Simulation summary

According to DFT (r2SCAN), HfZrN [P3m1] has a unit cell volume of 47.82 Å³ and a number of formula units Z of 1.
According to HSE12s, Zr2Nb2CoIrSi4 [C222] (remark: doubtful) has a unit-cell volume of 327.3 Å³ and a number of atoms in the cell of 20.
At the DFT (r2SCAN) level, Cs₂TlCuF₆ [Cmmm] shows a conventional cell volume of 734.4 Å³, a number of atoms in the cell of 40 and a volume per atom of 18.36 Å³.
According to revPBE, 2H-zinc sulfide has a unit cell volume of 84.86 Å³ and a number of atoms in the cell of 4.
At the CHGNet 0.3.0 (machine-learned potential) level, YNi₂B₂C (yttrium nickel borocarbide) [I4/mmm] shows a cell volume of 130.4 Å³ and a number of formula units Z of 2.
According to Stillinger-Weber (force field), Cd₂ZnS₃ [C2] has a cell volume of 553.2 Å³, a number of atoms in the cell of 24 and a volume per atom of 23.05 Å³.
At the PET-OMat-S (machine-learned potential) level, PtAgCu₅Al [R3m] shows a conventional cell volume (hexagonal axes) of 322.1 Å³ and a number of atoms in the cell of 24.
At the DFT (PBEsol) level, LaScO₃ (lanthanum scandate) [P3m1] shows a unit-cell volume (5 atoms) of 67.81 Å³.
At the DFT (r2SCAN) level, Rh₃InSnSe₂ [R-3m] shows a unit cell volume (hexagonal axes) of 394.0 Å³ and a number of formula units Z of 3.
At the DFT (r2SCAN) level, Sc2AlTi4Ge2N10 [P-3m1] shows a volume of the conventional unit cell of 198.4 Å³ and a number of atoms in the cell of 19.
According to DFT (PBE), ScMn₆Ge₆ [P6/mmm] has a volume of the unit cell (Z = 1) of 184.1 Å³.
According to DFT (PBEsol), LaCo₂P₂ [P4/nmm] has a cell volume V of 145.5 Å³ and a number of formula units Z of 2.
At the PBE+D3(BJ) level, beta-indium monoselenide shows a unit cell volume (Z = 4) of 233.9 Å³.
At the DFT (PBEsol) level, Al₆P₃AsSb₂ [Pm] shows a cell volume (Z = 1) of 282.5 Å³.
At the WC level, CaLaAu₂ [Fm-3m] shows a unit cell volume of 392.5 Å³ and a number of formula units Z of 4.
According to DFT (r2SCAN), Sr₂HgIrO₆ [R-3] has a conventional cell volume (hexagonal axes, Z = 3) of 420.3 Å³ and a volume per atom of 14.01 Å³.
At the PET-OMat-S (machine-learned potential) level, CsMg2Cd2Bi3 [P4mm] shows a volume of the unit cell of 283.3 Å³ and a number of atoms in the cell of 8.
According to PET-OMAD-S (machine-learned potential), MgAg₂SiTeSe₃ [P1] has a unit cell volume of 206.4 Å³ and a number of formula units Z of 1.
At the PET-OMat-S (machine-learned potential) level, SnSi3 [Pmmn] shows a cell volume V (8 atoms) of 190.3 Å³.
At the HISS level, ZrTaW₄ [P6₃mc] shows a volume of the unit cell (12 atoms) of 213.4 Å³.
According to HISS, ordered Ga₀.₅Al₀.₅As₀.₇₅Sb₀.₂₅ [Fmm2] has a volume of the unit cell (32 atoms) of 767.6 Å³.
According to DFT (PBEsol), RbCdSbBr₅Cl [P1] has a conventional cell volume of 326.9 Å³ and a number of atoms in the cell of 9.
At the r2SCAN-L level, HfTi5N6 [P-6m2] shows a volume of the conventional unit cell of 118.9 Å³ and a number of atoms in the cell of 12.
At the r2SCAN+rVV10 level, PdTe7Se32 [P1] shows a volume of the conventional unit cell (40 atoms) of 1251 Å³.